Calculated properties

* ordered In0.8Al0.2Sb in I-4: DD-r2SCANH theoretical E_g^dir 0.696 eV
* Ruddlesden-Popper ZrBa2O4 in I4/mmm: DFT-r2SCAN theoretical band gap 3.62 eV
* BaYAgS3 in Cmcm: DFT-r2SCAN mean Ag Bader volume 19.0 Å3, mean Ba Bader volume 26.4 Å3, mean Y Bader volume 14.6 Å3, mean S Bader volume 28.9 Å3
* non-crystalline Si0.25C0.42N0.28H0.05 (density 2.903 g/cm³): r2SCAN+rVV10 (remark: a learned potential made the glass; the alloy has partly unmixed; this method failed its lab check; its conductivities tend to be low) diffuson thermal conductivity (Allen-Feldman) at room temperature 1.45 W/(m K), thermal diffusivity α at room temperature 0.698 mm²/s
* intermetallic Ba2Au6GaBi in C2/m: DFT-r2SCAN DOS(E_F) 0.42 per eV per atom
* sodium tetrachlorobismuthate (NaBiCl4) in C2/c: r2SCAN+rVV10 shifted to the HSE06 gap refractive index n_a at 589 nm 1.92, refractive index n along [010] at λ = 589 nm 1.94, index of refraction at 589 nm for light polarized perpendicular to the ab-plane 1.95
* orthorhombic carnegieite AlNaSiO4: DFT-HSE06 theoretical smallest direct band-gap energy E_g,dir 6.59 eV
* calcium rhodium oxide CaRh2O4 in Pnma: r2SCAN with spin–orbit coupling (remark: The undoped crystal's own electrons and holes change the coefficient by 10 μV/K or more up to 10¹⁹ per cm³ at 900 K, and the second set's often at heavier doping and lower temperature too. Those values, of which some even have their sign reversed, hang on the gap, and on giving electrons and holes the same relaxation time. r2SCAN usually makes a gap too narrow. HSE06 gives these bands a gap of 2.76 eV; The holes are so heavy that they may hop rather than move in bands, which the calculation assumes) intrinsic σ/τ at 900 K 0.0060 ×10¹⁸ per Ω m s
* Cs2HgTe in Fm-3m: DFT-HSE06 theoretical smallest direct band-gap energy E_g,dir 2.69 eV
* rhodium gallium boride Rh2GaB2 in I4/mmm: DFT-HSE06 theoretical band gap 0.00 eV
* Sr3GeS4 in Pmm2: r2SCAN with spin–orbit coupling VB spin splitting 20 meV, conduction-band spin splitting Δ_c 61 meV, CB spin-splitting coefficient α 0.43 eV Å
* Sr3BN3 in P4/mmm: DFT-r2SCAN electron Fröhlich parameter α_e 1.50, binding energy of the electron polaron 74 meV, electron-polaron mass m_pol 0.43 m_0, hole Fröhlich coupling constant 2.34, polaron binding energy for holes 118 meV, hole effective mass including the polaron correction 1.8 m_0